First-principles data

BiScO3 (Pnma), at 300 K / DFT (r2SCAN) / frequency at 50% cumulative lattice thermal conductivity for 100 nm grains: 73 cm-1 / frequency at 90% cumulative lattice thermal conductivity for 100 nm grains: 286 cm-1
hexagonal Ni3GaTe2 (P63/mmc) / r2SCAN+rVV10 / density of states at the Fermi level with spin-orbit coupling: 0.62 per eV per atom
triclinic BaCuPd2F8 (P-1) / hybrid DFT (HSE06) / computed min. direct gap: 3.24 eV
a-O-La-Si (18.2 at.% La and 18.2 at.% Si, balance O), H_O defect, mean across sites, Fermi energy at the valence band edge, with molecular H2 and molecular O2 as reference states / DFT (r2SCAN) (remark: the same calculation in HSE06 failed its lab check; a learned potential made the glass) / formation energy in charge state +1: 2.09 eV / formation energy in charge state 0: 6.28 eV / formation energy in charge state -1: 9.55 eV
Au5Zn2 (C2/c) / DFT (r2SCAN) / ρλ along the worst axis: 16.9 ×10⁻¹⁶ Ω m²
tetragonal Ni12Cu5Zn5InTe2(001) (P4/mmm), without spin polarization / DFT (r2SCAN) / WF: 3.72 eV
MgRh2Zn3Si2 (P3m1) / DFT (r2SCAN) / compression modulus: 135 GPa
rhombohedral KDyTe2 (R-3m) / DFT (r2SCAN) / compression modulus: 31 GPa
monoclinic YWN3 (P21/m), Mg_Y defect, atomic chemical potentials pinned by the products of host decomposition / r2SCAN with HSE06 band edges / defect formation energy at the valence band maximum (q = +3): 1.88 eV / defect formation energy at the valence band maximum (q = +2): 2.79 eV / defect formation energy at the valence band maximum (q = +1): 3.89 eV / defect formation energy at the valence band maximum (q = -1): 4.24 eV
ScGe (001) [Cmcm]/PaAs2 (001) [P4/nmm] / r2SCAN+rVV10 / interface separation energy: 1.35 J/m² / minimum atom–atom distance between film and substrate: 2.50 Å / work function of ScGe minus that of PaAs2: -0.93 eV
Ba2Nb2O7 (Cmc21) / DFT (r2SCAN) / centre wavenumber of the strongest Raman band: 95 cm-1 / percentage contribution of the strongest mode to the total integrated Raman intensity: 10 / scattering efficiency of the strongest Raman-active phonon: 230 ×10⁻⁹ per cm per sr / Raman efficiency summed over all modes: 2300 ×10⁻⁹ per cm per sr / average electronic contribution to the dielectric constant: 4.41
orthorhombic ScOsB2 (Pnma) / DFT (r2SCAN) / C11: 408 GPa / C12: 93.4 GPa / C13: 158 GPa / C22: 471 GPa / C23: 193 GPa / C33: 408 GPa
tetragonal TaVPd2 (P4mm) / r2SCAN+SOC / computed energy band gap: 0.00 eV
tetragonal Sc3Rh4Ge (P4/mmm) / DFT (r2SCAN) / average Bader volume of Sc: 9.7 Å3 / average Bader volume of Rh: 20.2 Å3 / average Bader volume of Ge: 15.4 Å3
orthorhombic Sc2ZrNi4Ge2Si2 (Immm) / DFT (r2SCAN) / enthalpy of formation: -0.86 eV per atom
Nb3O5 (Cc) / hybrid DFT (HSE06) / max. abs. magnetic moment per Nb atom (within atomic spheres): 0.29 Bohr magnetons